Calculated properties

With r2SCAN+rVV10, we obtain for the 413 MAX phase AlTi$_{4}$N$_{3}$(0001)/hexagonal Mg(0001) interface a work of separation of 2.68 J/m², a shortest distance across of 2.78 Å and a contact potential of 1.01 eV. With r2SCAN+rVV10, we obtain for the monoclinic Pd$_{5}$B$_{2}$(100)/rhombohedral Fe$_{2}$O$_{3}$(01$\bar{1}$2) interface (remark: this method failed a lab check: work of separation) a work of separation of 2.98 J/m². With r2SCAN+rVV10, we obtain for P63/mmc Mg(10-11) on Fm-3m VN(100) a work of separation of 1.51 J/m², a shortest distance across of 2.11 Å and a contact potential of 0.0765 eV. Calculations on the bcc Li(110)/tetragonal InGaP$_{2}$(100) [zincblende (110)] interface with r2SCAN+rVV10 (remark: this method failed a lab check: work of separation) yield a work of separation of 1.76 J/m². Calculations on the cubic Sc$_{2}$O$_{3}$(100)/tetragonal BaS$_{3}$(001) interface with r2SCAN+rVV10 yield a work of separation of 0.871 J/m², a shortest distance across of 2.55 Å and an interface dipole of -0.305 eV. With r2SCAN+rVV10, we obtain for the bcc Li(110)/cubic LuRh$_{2}$(110) interface a work of separation of 2.39 J/m², a shortest distance across of 2.36 Å and a contact potential of -1.08 eV. With r2SCAN+rVV10, we obtain for I41/amd ZrSiO4(110) on Pmn21 Te2SO7(010) a work of separation of 0.237 J/m², a shortest distance across of 2.50 Å and an interface dipole of 1.11 eV. With r2SCAN+rVV10, we obtain for the cubic Si(110)/fluorite CaF$_{2}$(110) interface, lattice match 2 a work of separation of 0.896 J/m², a shortest distance across of 1.79 Å and an interface dipole of 3.51 eV. With r2SCAN+rVV10, we obtain for Fm-3m NiO(100) on Fm-3m MgO(100) a work of separation of 2.73 J/m², a shortest distance across of 2.07 Å and an interface dipole of 0.982 eV. Calculations on the orthorhombic SrN$_{6}$(001)/cubic BaSnO$_{3}$(100) interface, lattice match 2 with r2SCAN+rVV10 yield a work of separation of 0.717 J/m², a shortest distance across of 2.22 Å and an interface dipole of 1.85 eV. Calculations on B-terminated W$_{2}$B(001) (CuAl2 structure) covered by Ir(001) with r2SCAN+rVV10 (remark: this method failed its lab check) yield a work of separation of 5.20 J/m², a work of adhesion (at most twice the metal's surface energy) of 5.20 J/m² and a contact angle of 62 degrees. Calculations on the cubic CdTe(100)/tetragonal Ba$_{2}$SnO$_{4}$(001) interface with r2SCAN+rVV10 yield a work of separation of 0.570 J/m², a shortest distance across of 2.20 Å and an interface dipole of 2.15 eV.